Within r²SCAN+U shifted to the HSE06 gap, La3MoO7 (P212121, #19) is found to have a theoretical onset energy in excess of the band gap Eg of 0.19 eV, a photon energy hν at the 10 per micron onset of direct absorption of 3.38 eV, an optical absorption coefficient for vertical transitions at a wavelength of 589 nm of 0.00 per μm and an ideal solar cell efficiency for a 0.5 μm thick absorber with direct absorption only of 9.3 %. Within PBEsol+D3, Cs2CdSnBr6 (Fm-3m, #225) is found to have a theoretical bandgap energy of 0.96 eV. ordered BiOI0.25Cl0.75 (P4mm, #99) was studied in r²SCAN shifted to the HSE06 gap with spin–orbit coupling, where its zero-frequency electronic refractive index equals 2.52, its optical dielectric constant equals 6.36, its refractive index n (λ = 589 nm) equals 2.70, its birefringence in the long-wavelength limit equals 0.210, its birefringence value (Δn) at λ = 589 nm equals 0.262 and its photon energy hν at the 1 per micron onset of direct absorption equals 2.66 eV. Within DFT-r2SCAN, ScMgHfFe (P4mm, #99) is found to have a density of states at the Fermi level of 0.44 per eV per atom. Within r²SCAN with HSE06 band edges, a Mo8P5/β-Ga2O3 (001) Schottky junction (remark: this method failed its lab check) is found to have an n-type Schottky barrier height of 0.52 eV and a p-type Schottky barrier height of 3.66 eV. Within r²SCAN+rVV10 with HSE06 band edges, Tb on Mg's site in Mg4Te3S (Pmn21) (site 4b at 0.23 0.68 0.0, in the growth that favours it most) (remark: further charges may be stable) is found to have a formation energy (EF = Eg/2) of 0.55 eV. Within r²SCAN+U, PbCrO(BO3) (Pnma) (at 300 K) is found to have a κ-weighted median phonon group velocity for transport along the least conductive direction of 1.5 km s⁻¹ and a median relaxation time τ of the heat carriers in the most thermally resistive direction of 35 ps. ordered Hf0.5Ti0.5CoCuAl (P-4m2, #115) was studied in DFT-r2SCAN, where its DOS at the Fermi level (SOC included) equals 0.35 per eV per atom and its cohesive energy per atom with spin-orbit coupling (SOC) equals 4.77 eV/atom. Within r²SCAN+rVV10, C2H6BaN4O5 (P21/c, #14) is found to have an electron occupation of the 2p subshell per nitrogen atom of 3.4, a normalized first moment of the occupied N 2p projected density of states about the VBM of -3.02 eV, an electron occupation of the 1s subshell per hydrogen atom of 0.4 and a normalized first moment of the occupied H 1s projected density of states about the VBM of -6.39 eV. BaAu6Si2 (P4/mmm, #123) was studied in DFT-r2SCAN, where its width of the energy range where the principal components of Re ε differ in sign equals 0.00 eV and its absorptive part ε2 of the interband dielectric function averaged from 800 to 2500 nm equals 33. RhIrZn4Si2 (P-6m2, #187) was studied in DFT-r2SCAN, where its CIELAB lightness L* equals 71, its color coordinate a* equals 4, its CIELAB b* (+ yellow, − blue) equals -2 and its C* (CIELAB color) equals 4. InAsS4 (I-4, #82) was studied in HSEsol, where its magnetization M equals 0.00 μ_B/atom.